DFT results

HSE06 hybrid DFT predicts that non-crystalline GeSbTe (atomic ratio Ge:Sb:Te = 32:8:60) (remark: a learned potential made the glass) has a theoretical band gap (tail states excluded) of 1.246 eV. r2SCAN+D3 predicts that amorphous As49Ge8Se43 (remark: a learned potential made the glass) has a theoretical band gap (tail states excluded) of 1.610 eV. HSE06 hybrid DFT gives amorphous Ge25Sb23S52 (remark: a learned potential made the glass) a theoretical band gap (tail states excluded) of 2.145 eV. HSE06 hybrid DFT predicts that non-crystalline GeSbTeSe (atomic ratio Ge:Sb:Te:Se = 18:19:9.4:53.5) (remark: a learned potential made the glass) has a theoretical band gap (tail states excluded) of 2.024 eV. r2SCAN+D3 gives amorphous Ge25Se75 (remark: a learned potential made the glass) a theoretical band gap (tail states excluded) of 1.656 eV. r2SCAN+D3 predicts that non-crystalline GeSe (atomic ratio Ge:Se = 31:69) (remark: a learned potential made the glass) has a theoretical band gap (tail states excluded) of 1.628 eV.